Calculated properties

Q: What does r2SCAN+rVV10 give for Th2VMn3 (P6_3/mmc)?
A: The ρ_calc is 9.45 g/cm3, the cohesive energy is 4.68 eV per atom and the D(EF) is 0.786 per eV per atom.